According to r2SCAN+rVV10, C$_{15}$H$_{13}$N$_3$ [P2$_1$] has an electron effective mass m* of 4.20 m_0.
According to DFT (r2SCAN), MgGa$_2$S$_4$ [I$\bar{4}$] has an electron effective mass m* of 0.31 m_0.
At the rVV10 level, C4H12CdI2N4Se4 [Fdd2] (remark: doubtful) shows an electron effective mass m* of 7.43 m_0.
According to SCAN+rVV10, Cu$_2$TiSe$_2$Te [Imm2] (-1.5% biaxial strain in the (001) plane) has an electron effective mass m* of 1.05 m_0.
At the DFT (r2SCAN) level, K$_2$Ac$_2$IrO$_7$ [R$\bar{3}$c] shows an electron effective mass m* of 4.60 m_0.
According to DFT (r2SCAN), SmN [Fm-3m] has an electron effective mass m* of 0.14 m_0.
According to rev-vdW-DF2, C$_6$H$_{14}$F$_2$N$_2$O$_{10}$Sn$_2$ [P$\bar{1}$] (at 2 GPa) (remark: doubtful) has an electron effective mass m* of 2.95 m_0.
According to AM05, BiTlF6 [R-3] has an electron effective mass m* of 0.83 m_0.
According to DFT (r2SCAN), LiInAs [P$\bar{3}$m1] has an electron effective mass m* of 0.07 m_0.
According to r2SCAN+rVV10, Cs2TlSb [Imm2] has an electron effective mass m* of 0.93 m_0.
According to DFT (r2SCAN), Cu$_2$MnSiSe$_4$ [I$\bar{4}$2m] (remark: doubtful) has an electron effective mass m* of 1.44 m_0.
According to DFT (r2SCAN), Ra$_3$OsO$_7$ [P4/mbm] has an electron effective mass m* of 1.80 m_0.